First-principles data

We ran r2SCAN+rVV10 on tetragonal Cs2RbSeF in P4/mmm and found that its minimum rubidium–fluorine bond distance d_min is 2.70 Å, its minimum cesium–fluorine bond distance d_min is 2.81 Å and its minimum cesium–selenium bond distance d_min is 3.90 Å.
When triclinic C16H10CdCl2N10S2 in P-1 is calculated with r2SCAN+rVV10, the chlorine electric field gradient (Vzz) is 35.0 ×10²¹ V/m², the (Vxx − Vyy)/Vzz at the Cl site is 0.19, the magnitude of e²qQ/h at the Cl site is 69.1 MHz and the highest-frequency Cl NQR line is 34.8 MHz.
We ran DFT (r2SCAN) on Sr2ZnGe2Si in P63/mmc and found that its elastic constant C11 is 116 GPa, its elastic constant C12 is 32.7 GPa, its elastic constant C13 is 30.1 GPa, its elastic constant C33 is 74.0 GPa and its elastic constant C44 is 40.5 GPa.
We ran r2SCAN with HSE06 band edges on oxygen-site chlorine (Cl_{O}) in triclinic Hf3ZrO8 (hafnium zirconium oxide) in P-1 (2i position, fractional coordinates 0.43, 0.35, 0.83) (remark: further charges may be stable) and found that its zero-phonon line energy E_ZPL for capture of a hole by the defect with charge 0 is 4.61 eV, its reorganisation energy λ for hole capture by a centre of charge 0 is 0.82 eV, its average phonon energy ⟨ħω⟩ for hole trapping at a defect of charge 0 is 69 meV, its lower limit of the Huang-Rhys parameter for hole capture at q = 0 is 11.9, its classical hole capture barrier (q = 0) is 4.36 eV and its luminescence peak if a centre of charge 0 captures a hole radiatively is 3.79 eV.
When cubic NaGdCu6O8 (sodium gadolinium copper oxide) in Pm-3 is calculated with Boltzmann equation in r2SCAN+U, the proportion of κ_lat due to intermode phonon tunnelling at 300 K (Boltzmann transport, r²SCAN+U) is 4.44 % and the mean phonon Γ/ω (r2SCAN+U, 300 K) is 1.4 %.
When orthorhombic Ba2TmInSe5 (barium thulium indium selenide) in Cmc21 is calculated with r2SCAN+rVV10 shifted to the HSE06 gap, the zero-frequency electronic refractive index is 2.47, the high-frequency dielectric constant is 6.09, the n at 589 nm is 2.70, the long-wavelength birefringence is 0.064, the birefringence (λ = 589 nm) is 0.061 and the lowest photon energy with direct absorption coefficient α_dir ≥ 1 μm⁻¹ is 2.20 eV.
When trigonal Li3H2F in P-3m1 is calculated with PBEsol+D3(BJ) (remark: doubtful: it includes the strain energy of another functional's geometry), the E_f is -1.34 eV atom⁻¹.
We ran DFT (r2SCAN) on orthorhombic BaSrSiO4 in P212121 (absolute temperature 600 K) and found that its frequency below which phonons contribute 50% of κL is 54 cm^-1 and its frequency below which phonons contribute 90% of κL is 238 cm^-1.
When tetragonal TbCoSi3 (terbium cobalt silicide) in I4mm is calculated with DFT (r2SCAN), the cell volume per atom is 15.5 Å3/atom.
We ran r2SCAN+rVV10 on C16H12Mn3N2O16 in P-1 and found that its E_f is -0.86 eV atom⁻¹.
When monoclinic Na3MgCo2O6 (sodium magnesium cobalt oxide) in C2 is calculated with r2SCAN+U, the electron effective mass mn* (density of states) is 7.2 m0, the 300 K effective density of conduction-band states NC is 4.8e+20 cm^-3, the energy offset of the next same-spin conduction band is 0.03 eV, the effective mass of holes is 4.8 m0, the density-of-states mass md* for holes is 7.0 m0 and the 300 K effective density of valence-band states NV is 4.6e+20 cm^-3.
When tetragonal Zn4SeSPo2 in I-4 is calculated with hybrid DFT (HSE06), the cell volume per atom is 26.3 Å3/atom.